Calculated properties

r2SCAN+rVV10 gives orthorhombic ytterbium indium bromide (YbInBr3) (space group Cmcm) an electron density of states mass of 0.41 m_e, an effective density of conduction states at 300 K of 6.7e+18 per cm³, a distance to the next conduction band of 0.84 eV and a distance to the next valence band of 0.00 eV.

r2SCAN predicts that LaWN3 (space group R3c) has an electron density of states mass of 3.1 m_e, an effective density of conduction states at 300 K of 1.4e+20 per cm³, a distance to the next conduction band of 0.00 eV, a hole mass of 1.4 m_e, a hole density of states mass of 3.2 m_e and an effective density of valence states at 300 K of 1.5e+20 per cm³.